Calculated properties

HSEsol run on Zr2SeS in Imma (remark: doubtful: it includes the strain energy of another functional's geometry) finished: excess enthalpy over a mechanical mixture of P4/nmm ZrS and P4/nmm ZrSe = 20.64 meV per atom